According to PET-MAD, on a structure that it relaxed and DFT didn't, the ScIr₂B₂ (111) surface [#70] has a MLIP adsorption energy E_ads of C at the MLIP-relaxed geometry of 1.97 eV.